Calculated properties

Compound	Symmetry	Method	Remark	Result
SrAg2S2	P-3m1	revTPSS	-	unit cell volume (5 atoms) 110.2 Å³
rock-salt YbS	Fm-3m	PBE	doubtful	unit cell volume (Z = 4) 180.5 Å³; volume per atom 22.56 Å³
HfPtGe	Pnma	HSE06	-	volume of the unit cell 201.4 Å³; number of formula units Z 4
SrCa2Cu2	Cmc21	r2SCAN+rVV10	-	conventional cell volume 585.4 Å³; number of formula units Z 4; volume per atom 29.27 Å³
RuIrZnGa	F-43m	r2SCAN	-	volume of the conventional unit cell 216.3 Å³; number of formula units Z 4
C8H2Cl5N	P21/m	r2SCAN+rVV10	-	cell volume V 498.9 Å³; number of atoms in the cell 32
Ta2MnRu	Fm-3m	rMS-RPBEl	-	volume of the unit cell (Z = 4) 238.4 Å³
LiPt3Sn2	P6/mmm	r2SCAN	-	volume of the conventional unit cell 118.9 Å³; number of atoms in the cell 6
Sc3MoSn2N2	P3m1	r2SCAN	-	unit-cell volume (Z = 1) 129.6 Å³; volume per atom 16.20 Å³
zirconium monosulfide	P63mc	MS0	-	unit cell volume 87.20 Å³; number of formula units Z 2
La2CuPd5Al	Cm	r2SCAN	-	unit cell volume 338.6 Å³; number of formula units Z 2; volume per atom 18.81 Å³
In6GaN2Sb5	R3m	r2SCAN	-	volume of the unit cell (hexagonal axes, Z = 3) 1205 Å³
TiV2CN2	P3m1	PBEsol	-	cell volume (Z = 1) 53.81 Å³
rocksalt zinc oxide	-	PBE+D3(BJ)	-	cell volume 79.01 Å³; number of atoms in the cell 8; volume per atom 9.877 Å³
Ba2BiI	R-3m	r2SCAN+rVV10	-	unit cell volume (hexagonal axes, 12 atoms) 554.8 Å³
Cd2PtSSe2	P-3m1	LDA	-	unit cell volume (6 atoms) 116.3 Å³
Sc2InAlN4	R3m	TPSS	-	conventional cell volume (hexagonal axes, 24 atoms) 265.9 Å³
SrPd4Ag	F-43m	PET-OMAD-S (machine-learned potential)	-	cell volume (24 atoms) 428.3 Å³; volume per atom 17.84 Å³
Zr2Ga	I4/mcm	r2SCAN	-	cell volume 244.2 Å³; number of atoms in the cell 12
SrMg5SeS5	P1	PET-OMAD-S (machine-learned potential)	-	volume of the conventional unit cell 232.3 Å³; number of formula units Z 1
cadmium telluride	-	PET-OMat-S (machine-learned potential)	-	cell volume 291.0 Å³; number of formula units Z 4; volume per atom 36.38 Å³
B3P2As	I-4m2	GFN1-xTB (tight binding)	-	unit-cell volume 148.0 Å³; number of atoms in the cell 12
Cd6Te5Se	P31m	PET-OMat-S (machine-learned potential)	-	unit cell volume 422.4 Å³; number of atoms in the cell 12
InPS4	I-4	HSEsol	-	cell volume (Z = 2) 288.1 Å³
MgZr5N6	C2/m	r2SCAN	-	volume of the unit cell 283.2 Å³; number of formula units Z 2
LuPd4	I4/m	BEEF-vdW	-	volume of the conventional unit cell (10 atoms) 173.2 Å³
Ir2PtNi	I-4m2	PET-OMat-S (machine-learned potential)	-	cell volume V (8 atoms) 111.2 Å³
DyMoC2	Pnma	PBEsol	-	conventional cell volume 202.1 Å³; number of formula units Z 4
NiPd3Co4	C222	PET-OMat-S (machine-learned potential)	-	volume of the unit cell (16 atoms) 203.1 Å³; volume per atom 12.69 Å³
GaAlP2	P3m1	PBE	-	conventional cell volume 83.32 Å³; number of formula units Z 1
LaY2Al9	R-3m	PBEsol	-	cell volume (hexagonal axes, 36 atoms) 707.3 Å³
Hg2Cd5Zn2Te3Se6	P1	r2SCAN+rVV10	-	unit cell volume (18 atoms) 521.5 Å³; volume per atom 28.97 Å³